Simulation summary

1. C6NbTa5 in C2/m: r2SCAN free-carrier plasma frequency 7.12 eV, Fermi velocity v_F (rms) 8.69 ×10⁵ m/s, ρ·λ 8.70 ×10⁻¹⁶ Ω m², lowest free-carrier plasma energy 7.01 eV, highest plasma frequency ω_p in any direction 7.26 eV, product of resistivity and electron mean free path along the most favourable axis 8.36 ×10⁻¹⁶ Ω m²
2. BiFe2MgO6 in R3: r²SCAN+U free-carrier plasma frequency 0.79 eV, Fermi velocity v_F (rms) 1.93 ×10⁵ m/s, ρ·λ 183 ×10⁻¹⁶ Ω m², lowest free-carrier plasma energy 0.72 eV, highest plasma frequency ω_p in any direction 0.82 eV, product of resistivity and electron mean free path along the most favourable axis 159 ×10⁻¹⁶ Ω m²